* ZrTaMn2 in P4/mmm: r²SCAN mean net atomic charge of Zr from Bader analysis 1.18 e, mean net atomic charge of Ta from Bader analysis 0.64 e, mean net atomic charge of Mn from Bader analysis -0.91 e
* Ni2MnS6 in C2/m: r²SCAN+rVV10 shifted to the HSE06 gap static refractive index n(0) 4.16, ion-clamped dielectric constant 17.3, refractive index n (λ = 589 nm) 4.00, static electronic birefringence 1.063, Δn at 589 nm 0.637, photon energy hν at the 1 per micron onset of direct absorption 0.87 eV
* half-Heusler TiIrAs in F-43m: r²SCAN shifted to the HSE06 gap optical absorption coefficient for vertical transitions at a wavelength of 589 nm 4.8 per μm, ideal PCE at 0.5 μm absorber thickness (direct transitions only) 28.8 %
* Au5 Ca1 Si2 in Immm: MACE-MPA-0 (machine-learned potential) ΔH_f -0.31 eV atom⁻¹
* vanadium arsenide in I41md: PBEsol elastic tensor component C44 103.4 GPa, Hill-averaged Poisson ratio 0.256, isotropic aggregate V_P 6.410 km s⁻¹, transverse acoustic velocity v_T in polycrystalline form 3.669 km s⁻¹, Debye characteristic temperature from elastic data 496.6 K
* Ta5GeSi2 in I4/mcm: r²SCAN germanium electric field gradient (V_zz) 4.63 ×10²¹ V/m², EFG asymmetry parameter η at the Ge site 0.00, absolute value of the nuclear quadrupole coupling constant of germanium 22.0 MHz, highest nuclear quadrupole resonance frequency of germanium 3.66 MHz, silicon electric field gradient (V_zz) 2.28 ×10²¹ V/m², EFG asymmetry parameter η at the Si site 0.49
* gold trichloride in P21/c: GW (G₀W₀@PBEsol) calculated E_g^dir 2.928 eV
* Bi1 K2 Np1 S4 in P2/m: r²SCAN+rVV10 net magnetization 0.00 Bohr magnetons per atom
* F6 Pt1 Zn1 in R-3: r²SCAN zinc electric field gradient (V_zz) -0.85 ×10²¹ V/m², EFG asymmetry parameter η at the Zn site 0.00, absolute value of the nuclear quadrupole coupling constant of zinc 2.51 MHz, highest nuclear quadrupole resonance frequency of zinc 0.753 MHz, fluorine electric field gradient (V_zz) 22.6 ×10²¹ V/m², EFG asymmetry parameter η at the F site 0.22
* Mo2 Te6 Ti1 in C2/m: r²SCAN+rVV10 average interband ε₂ between 800 and 2500 nm 13
* amorphous Sb33Te31Se36 (at.%): r²SCAN+rVV10 (remark: a learned potential made the glass) mass per unit volume 5.49 g/cc
* In7Te in Fm-3m, +1.5% uniaxial strain along [110]: MACE-MPA-0 (machine-learned potential) V/N 28.4 Å³/atom
* cesium sodium iron chloride double perovskite in Fm-3m, applied [001]–[110] shear of +1.5%: r²SCAN lowest ω_opt(Γ) (< 0 if imaginary) 51.60 cm^-1
* Ag1 La1 O8 Se2 in P-1, (001) slab, outermost layer O, subsurface O and O, from the bulk band edges: r²SCAN CBM depth below vacuum 4.03 eV
* Cd2SeTe(001)–PdSi interface: r²SCAN with HSE06 band edges (remark: this method failed a lab check: a barrier's change between two contacts on one III–V crystal; this method failed a lab check: a barrier's change between two nitrides or other such compounds on Si or Ge) Schottky barrier height for electrons 0.05 eV, Schottky barrier height for holes 1.05 eV
* Cl6 Li2 Mn1 Tl1 in P-1: r²SCAN+U+rVV10 average atomic basin volume of lithium from Bader analysis 3.5 Å3, average atomic basin volume of thallium from Bader analysis 32.9 Å3, average atomic basin volume of manganese from Bader analysis 9.5 Å3, average atomic basin volume of chlorine from Bader analysis 30.0 Å3
* Ba2YGaS5 in Cmc21: r²SCAN+rVV10 electron density-of-states effective mass 0.47 m_e, 300 K effective density of conduction-band states N_C 8.1e+18 cm⁻³, ΔE to next CB 0.30 eV, valence-band hole effective mass 1.4 m_e, valence-band density-of-states effective mass 1.9 m_e, effective valence band density of states (300 K) 6.4e+19 cm⁻³
* Ga5 Pt1 V6 in Immm: r²SCAN B_0 136 GPa
* MgPb4S4Se in R3m: WC calculated E_g^dir 0.519 eV
* Bi1 Ge1 Sc4 Se2 in P2/m: r²SCAN germanium electric field gradient (V_zz) -0.39 ×10²¹ V/m², EFG asymmetry parameter η at the Ge site 0.81, absolute value of the nuclear quadrupole coupling constant of germanium 1.83 MHz, highest nuclear quadrupole resonance frequency of germanium 0.289 MHz, bismuth electric field gradient (V_zz) -4.19 ×10²¹ V/m², EFG asymmetry parameter η at the Bi site 0.87
* CdZn2Te3 in Cc, (101) surface, ending in Te over CdZn2Te, from the bulk band edges: r²SCAN+rVV10 CBM depth below vacuum 3.84 eV
* BaSrBi2O6 in P21, holes: HSE06 + spin-orbit coupling Seebeck coefficient at 300 K and a carrier concentration of 1e+18 cm⁻³ 629 uV/K, Seebeck coefficient at 300 K and a carrier concentration of 1e+19 cm⁻³ 431 uV/K, Seebeck coefficient at 300 K and a carrier concentration of 1e+20 cm⁻³ 233 uV/K, Seebeck coefficient at 300 K and a carrier concentration of 1e+21 cm⁻³ 73 uV/K
* Al1 Pd3 Y4 in Pmm2: r²SCAN V/N 23.0 Å³/atom
* Ag2 Se3 Si1 in Cmc21: r²SCAN + spin-orbit coupling (remark: The undoped crystal's own electrons and holes change the coefficient by 10 μV/K or more up to 10¹⁸ per cm³ at 900 K, and the second set's often at heavier doping and lower temperature too. Those values hang on the gap, and on giving electrons and holes the same relaxation time. r2SCAN usually makes a gap too narrow. HSE06 gives these bands a gap of 1.47 eV) n_i(600 K) 2.7e+15 cm⁻³, n_i(900 K) 1.1e+17 cm⁻³